Calculated properties

## ScNiPdGa (F-43m)
r²SCAN results
mean Bader charge (Sc): 1.58 e
mean Bader charge (Ni): -0.60 e
mean Bader charge (Pd): -1.04 e
mean Bader charge (Ga): 0.06 e

## CaSb<sub>2</sub>F<sub>8</sub> (C2/m)
r²SCAN+rVV10 results
mean Bader charge (Ca): 1.71 e
mean Bader charge (Sb): 2.25 e
mean Bader charge (F): -0.78 e

## C15H16AgN3O3S (P-1, triclinic)
r²SCAN+rVV10 results
mean Bader charge (Ag): 0.57 e
mean Bader charge (C): 0.34 e
mean Bader charge (O): -1.27 e
mean Bader charge (N): -1.33 e
mean Bader charge (H): 0.13 e
mean Bader charge (S): 0.07 e

## Ca<sub>2</sub>Ag<sub>3</sub>Au (Cm)
r²SCAN results
mean Bader charge (Ca): 1.42 e
mean Bader charge (Ag): -0.59 e
mean Bader charge (Au): -1.06 e

## V5Ru6Zn (Immm)
r²SCAN results
mean Bader charge (V): 1.14 e
mean Bader charge (Ru): -0.99 e
mean Bader charge (Zn): 0.23 e

## SrLa<sub>2</sub>Pt (R3m)
r²SCAN results
mean Bader charge (La): 0.94 e
mean Bader charge (Pt): -2.14 e

## Li<sub>2</sub>GaAlS<sub>4</sub> (I-4)
r²SCAN results
mean Bader charge (Li): 0.89 e
mean Bader charge (Ga): 1.34 e
mean Bader charge (Al): 2.35 e
mean Bader charge (S): -1.37 e

## Sc<sub>11</sub>Cu<sub>4</sub>Al<sub>9</sub> (Cmmm)
r²SCAN results
mean Bader charge (Sc): 1.39 e
mean Bader charge (Cu): -1.68 e
mean Bader charge (Al): -0.95 e

## Zr<sub>2</sub>Pd<sub>2</sub>Ag (P4/mbm)
r²SCAN results
mean Bader charge (Zr): 1.67 e
mean Bader charge (Pd): -1.39 e
mean Bader charge (Ag): -0.56 e

## Sr<sub>3</sub>Sn<sub>2</sub> (P4<sub>3</sub>2<sub>1</sub>2)
r²SCAN results
mean Bader charge (Sr): 1.28 e
mean Bader charge (Sn): -1.91 e

## La3IrBr3 (I4132)
r²SCAN+rVV10 results
mean Bader charge (La): 1.54 e
mean Bader charge (Ir): -2.27 e
mean Bader charge (Br): -0.78 e

## C<sub>8</sub>H<sub>16</sub>CoO<sub>12</sub> (P-1)
r²SCAN+U+rVV10 results
mean Bader charge (Co): 1.48 e
mean Bader charge (H): 0.57 e
mean Bader charge (C): 0.56 e
mean Bader charge (O): -1.26 e

## Au4AlP10 (R3m)
r²SCAN results
mean Bader charge (Au): -0.30 e
mean Bader charge (Al): 2.02 e
mean Bader charge (P): -0.08 e

## AlWO<sub>4</sub> (Cmmm)
r²SCAN+U results
mean Bader charge (Al): 2.60 e
mean Bader charge (W): 2.91 e
mean Bader charge (O): -1.38 e

## Rb<sub>3</sub>I<sub>2</sub>Br (P-3m1)
r²SCAN+rVV10 results
mean Bader charge (Rb): 0.83 e
mean Bader charge (I): -0.82 e
mean Bader charge (Br): -0.85 e

## YV<sub>2</sub>Fe<sub>10</sub> (Immm)
r²SCAN results
mean Bader charge (Y): 1.65 e
mean Bader charge (V): 0.72 e
mean Bader charge (Fe): -0.31 e

## La2RhPdZn (P21/m)
r²SCAN results
mean Bader charge (La): 1.32 e
mean Bader charge (Rh): -1.25 e
mean Bader charge (Pd): -1.33 e
mean Bader charge (Zn): -0.07 e

## Ca<sub>4</sub>RhAg (P4/mmm)
r²SCAN results
mean Bader charge (Ca): 1.22 e
mean Bader charge (Rh): -2.74 e
mean Bader charge (Ag): -2.12 e

## Ba<sub>2</sub>Pt<sub>4</sub>Zn<sub>3</sub>In (P-4m2)
r²SCAN results
mean Bader charge (Ba): 1.31 e
mean Bader charge (Pt): -1.07 e
mean Bader charge (Zn): 0.36 e
mean Bader charge (In): 0.57 e

## Ni2PtSi (I4/mcm)
r²SCAN results
mean Bader charge (Ni): 0.00 e
mean Bader charge (Pt): -0.96 e
mean Bader charge (Si): 0.97 e

## La<sub>2</sub>ZnTi<sub>3</sub>O<sub>10</sub> (I-4m2)
r²SCAN results
mean Bader charge (La): 2.17 e
mean Bader charge (Zn): 1.38 e
mean Bader charge (Ti): 2.33 e
mean Bader charge (O): -1.27 e

## BaIn2O4 (Pnma)
r²SCAN results
mean Bader charge (Ba): 1.54 e
mean Bader charge (In): 1.90 e
mean Bader charge (O): -1.33 e

## Hg<sub>2</sub>NpO<sub>4</sub> (P-1)
r²SCAN+rVV10 results
mean Bader charge (Hg): 0.63 e
mean Bader charge (Np): 2.78 e
mean Bader charge (O): -1.01 e

## TiVGeC (P-3m1)
r²SCAN results
mean Bader charge (Ti): 1.52 e
mean Bader charge (V): 1.28 e
mean Bader charge (Ge): -0.90 e
mean Bader charge (C): -1.91 e

## Ac(CN<sub>2</sub>)F (Cmcm)
r²SCAN results
mean Bader charge (Ac): 2.37 e
mean Bader charge (C): 1.74 e
mean Bader charge (N): -1.63 e
mean Bader charge (F): -0.84 e

## La2NTeF (I-4m2, no. 119)
r²SCAN results
mean Bader charge (La): 1.93 e
mean Bader charge (N): -1.70 e
mean Bader charge (Te): -1.33 e
mean Bader charge (F): -0.82 e

## K<sub>3</sub>CdMn<sub>2</sub>F<sub>9</sub> (P-3m1)
r²SCAN+U results
mean Bader charge (K): 0.91 e
mean Bader charge (Cd): 1.48 e
mean Bader charge (Mn): 1.64 e
mean Bader charge (F): -0.83 e

## NdPS (Pnma)
r²SCAN results
mean Bader charge (Nd): 1.87 e
mean Bader charge (P): -0.56 e
mean Bader charge (S): -1.30 e

## PdGa<sub>12</sub>Al<sub>6</sub> (R-3)
r²SCAN results
mean Bader charge (Pd): -0.61 e
mean Bader charge (Ga): -0.41 e
mean Bader charge (Al): 0.93 e

## Na<sub>3</sub>Ag<sub>2</sub>Br<sub>5</sub> (I4/mmm)
r²SCAN+rVV10 results
mean Bader charge (Na): 0.87 e
mean Bader charge (Ag): 0.52 e
mean Bader charge (Br): -0.73 e

## Ti<sub>2</sub>RuGa<sub>2</sub> (P4/mbm)
r²SCAN results
mean Bader charge (Ti): 1.35 e
mean Bader charge (Ru): -0.99 e
mean Bader charge (Ga): -0.86 e

## Lu<sub>3</sub>Co<sub>11</sub>B<sub>4</sub> (P6/mmm)
r²SCAN results
mean Bader charge (Lu): 1.62 e
mean Bader charge (Co): -0.26 e
mean Bader charge (B): -0.49 e